Simulation summary

HSE run on (110) Y4Au3Zn surface (P4/mmm, no. 123), thickness t = 5.0 Å finished: work function φ = 3.42 eV
r²SCAN+rVV10 run on (111) MnIr5 surface (P2/m, no. 10) finished: work function φ = 5.37 eV
r²SCAN run on (10-10) LaPdCu surface (P-6m2, no. 187), outermost layer Cu, subsurface La finished: work function φ = 4.08 eV
r²SCAN+rVV10 run on Ge3Te4 (R-3m, no. 166), 2D form, 1 monolayer finished: work function φ = 4.90 eV
r²SCAN run on (110) Hf3Rh4Si4 surface (Immm, no. 71) finished: work function φ = 4.02 eV
HSE run on (010) Sr2MgPt2Sn3 surface (Cm, no. 8), thickness t = 6.6 Å finished: work function φ = 3.66 eV
GGA-PBEsol run on (100) TiTa2Nb2 surface (C2/m, no. 12), thickness t = 6.7 Å finished: work function φ = 3.96 eV
r²SCAN-L run on In3Se4 (R-3m, no. 166), 2D form, 1 monolayer (remark: doubtful) finished: work function φ = 4.99 eV
r²SCAN run on (101) LaMn4Al8 surface (I4/mmm, no. 139), outermost layer LaMn2Al2, subsurface Al finished: work function φ = 3.51 eV
r²SCAN run on (100) Bi3Pt3O11 surface (Pn-3, no. 201) finished: work function φ = 5.25 eV
r²SCAN run on (100) Co4Ga3Al surface (P4/mmm, no. 123), outermost layer a half-occupied layer of Co, subsurface Ga3Al finished: work function φ = 4.38 eV
r²SCAN run on (110) CaCu5Al7 surface (Imm2, no. 44), outermost layer Al, subsurface Al and Cu3Al finished: work function φ = 4.23 eV
r²SCAN run on (110) Y4Ga2O surface (Cmce, no. 64) finished: work function φ = 3.80 eV
r²SCAN run on (121) Y3Zn4Ga4 surface (Immm, no. 71), outermost layer Zn, subsurface Ga finished: work function φ = 3.98 eV
r²SCAN run on (011) Y2Mo3Si4 surface (P2_1/c, no. 14) finished: work function φ = 3.44 eV
r²SCAN run on (101) tetragonal TiRh surface, outermost layer TiRh, subsurface TiRh finished: work function φ = 4.26 eV
AM05 run on Ba2Ag, (100)-oriented slab, ca. 12 Å thick, outermost silver exchanged for cadmium finished: work function φ = 1.28 eV
r²SCAN run on ScSeCl, neutral point defect Cl_Se in a sheet, 36-atom host supercell finished: work function φ = 4.57 eV
r²SCAN run on Ca5Ni15B4 (P63/mmc), (10-11) surface, ending in Ca over 3 Ni finished: work function φ = 3.59 eV
r²SCAN run on (01-12) NiPt surface (R-3m, no. 166), outermost layer NiPt, subsurface NiPt finished: work function φ = 5.15 eV
r²SCAN run on (11-20) Nb3Mo2Si3C surface (P6_3/mcm, no. 193) finished: work function φ = 4.49 eV
r²SCAN run on Dy4MgRh (F-43m), (100) surface, ending in 2 Mg over Dy finished: work function φ = 3.41 eV
r²SCAN run on (131) Nb5B2N2 surface (Cmmm, no. 65) finished: work function φ = 3.60 eV
r²SCAN run on (010) PdAu4Al surface (Amm2, no. 38), thickness t = 4.0 Å finished: work function φ = 4.90 eV
r²SCAN run on (111) Ti2CrRh surface (P4/mmm, no. 123) finished: work function φ = 3.99 eV
r²SCAN run on (001) La3Mn4Sn4 surface (Immm, no. 71), outermost layer a half-occupied layer of LaSn2, subsurface La finished: work function φ = 3.90 eV
r²SCAN run on MnPtSb (F-43m), (111) surface, ending in Sb over Pt finished: work function φ = 4.76 eV
PBEsol+D3(BJ) run on Sr2AgBi (Fm-3m), (110) surface, 5.6 Å film (remark: doubtful) finished: work function φ = 2.39 eV
r²SCAN run on Ba2IrCuAl4 (Amm2), (001) surface, ending in Ba over 2 Al and Ir finished: work function φ = 1.64 eV
r²SCAN run on (10-11) Zr5Sn3N surface (P6_3/mcm, no. 193), outermost layer Zr, subsurface N finished: work function φ = 3.37 eV
r²SCAN run on (11-28) Hf2B2C surface (P6_3/mmc, no. 194) finished: work function φ = 3.79 eV
r²SCAN run on Zr3Ta3N (Fd-3m), (111) surface, ending in 3 Ta over 3 Zr finished: work function φ = 4.05 eV